Calculated properties

We ran N12 on cubic ZnRh2Ga in No. 225 and found that its volume of the unit cell is 213.5 Å³ and its number of atoms in the cell is 16.
When tetragonal SrY2PdO5 in No. 127 is calculated with r2SCAN meta-GGA, the volume of the unit cell (Z = 2) is 241.6 Å³.
We ran DFT (PBEsol) on galena (PbS) in Fm-3m and found that its volume of the unit cell is 205.7 Å³ and its number of atoms in the cell is 8.
When cubic CaCdAg4 in No. 216 is calculated with rSCAN, the volume of the unit cell is 489.2 Å³ and the number of formula units Z is 4.
We ran rev-vdW-DF2 on Bi8SeS5 in C2/m and found that its volume of the unit cell is 804.4 Å³ and its number of atoms in the cell is 28.
We ran r2SCAN meta-GGA on trigonal Na2ThAs2 in No. 164 and found that its volume of the unit cell is 131.9 Å³ and its number of formula units Z is 1.
When tetragonal Ta8Ru3Zn in No. 123 is calculated with MACE-MPA-0 (machine-learned potential), the volume of the unit cell (12 atoms) is 200.0 Å³.
We ran r2SCAN meta-GGA on triclinic CsCrO3F (cesium fluorochromate) in No. 2 and found that its volume of the unit cell is 233.0 Å³ and its number of atoms in the cell is 12.
We ran HSE06 hybrid DFT on rhombohedral In3Ga2N4As in No. 160 and found that its volume of the unit cell (hexagonal axes) is 477.6 Å³ and its number of atoms in the cell is 30.
We ran r2SCAN meta-GGA on tetragonal SnGeS2 in No. 123 and found that its volume of the unit cell is 88.80 Å³ and its number of formula units Z is 1.
We ran DFT (PBEsol) on tetragonal BaSrTa2O6 in No. 123 and found that its volume of the unit cell is 133.1 Å³ and its number of formula units Z is 1.
We ran DFT (PBEsol) on TaWGe in P-62m and found that its volume of the unit cell (9 atoms) is 141.5 Å³ and its volume per atom is 15.73 Å³.